DFT results

At the r²SCAN level, LiNbO3-type zinc metatitanate [R3c] shows a cell parameter a of 5.083 Å, a cell length c of 13.75 Å, a calculated density of 5.222 g/cm^3, a mean NN distance of 1.889 Å, a shortest center-to-vertex distance in the Ti coordination polyhedron of 1.858 Å and a longest Ti–neighbour distance in the first coordination sphere of 1.858 Å. Measurements on ZnTiO3 (R3c) find a = 5.095, c = 13.718 Å (LiNbO3 type). Measurements on ZnTiO3 (R-3) find a density of 5.12 g/cm³ (298 K).
At the HSE06 + spin-orbit coupling level, Cd4TeSe3 [P-43m] shows an intrinsic thermopower at 900 K with a scattering rate proportional to the density of states of -668 μV K⁻¹.
At the r²SCAN level, V5Ge [Cmmm] shows an elastic constant C44 of 79.2 GPa, an elastic constant C55 of 47.2 GPa and an elastic constant C66 of 83.8 GPa.
According to r2SCAN + spin-orbit coupling, Hf4CoRu3 [Pmmm] has a spin magnetization of 0.10 T.
At the r²SCAN level, BaSrCaAu2 [C2/m] shows a bulk modulus B0 of 28 GPa.
According to r2SCAN+rVV10, C12H8O4 [C2/c] has a formation energy per atom of -0.35 eV/atom.
At the HSE06 + spin-orbit coupling level, conduction electrons in C6H10CdCl4N2 [P21/c] shows a (PF/τ)_max (300 K) of 4.8 ×10¹⁰ W/(m K² s), a (PF/τ)_max (600 K) of 9.9 ×10¹⁰ W/(m K² s) and a (PF/τ)_max (900 K) of 12 ×10¹⁰ W/(m K² s).
According to HSE12s+SOC, Ga3AlPAs3 [Pmm2] (on the lattice of Ga3AlPSb3) has a theoretical bandgap of 0.48 eV.
At the r²SCAN level, CoPt [C2/m] shows a bulk modulus B0 of 218 GPa.
According to HSE, CsPrCdTe3 [Cmcm] (remark: 4f levels left out) has a theoretical bandgap of 2.14 eV.
According to r2SCAN with the gap of HSE06, with independent particles, Ho3NTe3 [P21/c] has an optical constant k of the film at 193 nm of 2.01 and an index of refraction of the film at 193 nm of 1.95.
At the r²SCAN level, Hf2IrCu [P21/m] shows a plasma energy of 3.05 eV, a root-mean-square Fermi velocity of 3.66 ×10⁵ m/s, a product of electrical resistivity ρ and carrier mean free path λ of 21.1 ×10⁻¹⁶ Ω m², a lowest plasma frequency ωp of 2.94 eV, a highest plasma frequency ωp in any direction of 3.12 eV and a resistivity scaling figure of merit ρλ for the best axis of 20.4 ×10⁻¹⁶ Ω m².
At the r2SCAN+rVV10 level, orthorhombic SrCaSi(100) deposited on TiO2(101) [I41/amd] shows a work of interfacial separation of 1.44 J/m2, a shortest interfacial contact distance of 2.18 Å and an interface dipole of -2.75 eV.
At the r²SCAN level, CaPd2Al2 [P4/nmm] shows an avg. Bader vol. (Ca) of 13.9 Å³, an avg. Bader vol. (Pd) of 30.3 Å³ and an avg. Bader vol. (Al) of 9.9 Å³.
At the r2SCANh+SOC level, Na2In3Br2Cl3 [Cm] shows a theoretical bandgap of 2.91 eV.
At the r²SCAN level, La2O [P4/mmm] shows a V/N of 23.1 Å³/atom.
At the PBEsol+DMFT level, VCu8 [I4/mmm] (remark: not the ground state) shows a largest local d moment surviving at long times in the paramagnet of 2.767 μB and a max. d-shell μ_inst of 3.108 μB.
According to r²SCAN, NiPt2Cd [P4/mmm] has a shear modulus of 65 GPa and an elastic modulus of 175 GPa.
According to r2SCAN+U shifted to the HSE06 gap, MgV4O8 [C2] has a refractive index n (λ → ∞) of 2.30, an ion-clamped dielectric constant of 5.31, a RI at 589 nm of 3.02, a Δn (long-wavelength limit) of 0.232, a birefringence Δn at 589 nm of 0.714 and an energy at which direct absorption first reaches 1 per micrometre of 2.09 eV.
According to r²SCAN, SrRhGa3 [I4mm] has a shear modulus of 29.2 GPa, an elastic modulus of 77.3 GPa, a negative ratio of transverse to axial strain of 0.32, a calculated density of 6.58 g/cm^3, a bulk modulus under hydrostatic loading of 71.9 GPa and an A^U of 0.40.
According to HSE, RbPbPaS4 [Imma] has a theoretical bandgap of 2.04 eV.
At the r2SCAN+rVV10 level, RbTlThCl6 [P-31c] shows an electric field gradient Vzz at Th of 9.42 ×10²¹ V/m², a Th quadrupolar asymmetry parameter ηQ of 0.00, a magnitude of e²qQ/h at the Th site of 708 MHz, a highest-frequency Th NQR line of 212 MHz, an electric field gradient Vzz at Cl of 3.32 ×10²¹ V/m² and a Cl quadrupolar asymmetry parameter ηQ of 0.61.
At the HSE level, Cd4Te3Se(001) [Pmm2] (terminated by a half layer of Cd, with TeSe beneath, from the bulk band edges) shows a surface IP of 5.57 eV.
According to r2SCAN+rVV10, η′-Cu6Sn5(100) deposited on hexagonal Ru(0001) has a work of interfacial separation of 3.18 J/m2, a shortest interfacial contact distance of 2.50 Å and a work function of the film minus that of the substrate of -0.575 eV.
At the HSE06 + spin-orbit coupling level, MgTa2N4 [Cmcm] shows an intrinsic thermopower at 600 K with a scattering rate proportional to the density of states of 510 μV K⁻¹ and an intrinsic thermopower at 900 K with a scattering rate proportional to the density of states of 139 μV K⁻¹.
According to HSE, CsCoRuCl6 [C2] has a maximum magnitude of the atomic-sphere moment μ(Co) of 2.68 μB and a maximum magnitude of the atomic-sphere moment μ(Ru) of 0.75 μB.
According to r2SCAN+rVV10, non-crystalline SiAsTe (atomic ratio Si:As:Te = 15:21:64) (remark: a learned potential made the glass) has a mass density (ρ) of 4.92 g/cm^3.
According to TASK, Sr2TeCl2 [P-3m1] (remark: doubtful) has a reciprocal of the direction-averaged inverse hole effective mass of 0.996 m_e.
According to r²SCAN, HfTi6In5 [Immm] has an electric field gradient Vzz at Hf of -19.4 ×10²¹ V/m², a Hf quadrupolar asymmetry parameter ηQ of 0.57, a magnitude of e²qQ/h at the Hf site of 1584 MHz and a highest-frequency Hf NQR line of 328 MHz.
According to r²SCAN, CaNiPtGe2 [I-4m2] has a spectral width of the hyperbolic regime of 0.00 eV and a ⟨ε2^inter⟩ (800–2500 nm) of 27.
At the r²SCAN level, Sr2Hf7O16 [R-3] shows a r2SCAN band gap without spin-orbit coupling of 5.02 eV.
According to r2SCAN+U, TiNb3O2Cl7 [C2/c] has a magnetization M of 0.08 μB per atom.